Computed values

BaCa<sub>2</sub>As<sub>2</sub> (P-3m1, trigonal) was studied in PBEsol (remark: without LO-TO splitting), where its top optical phonon equals 205 cm⁻¹. MgCu3B (P63/mmc) was studied in PBEsol (remark: without LO-TO splitting), where its top optical phonon equals 570 cm⁻¹.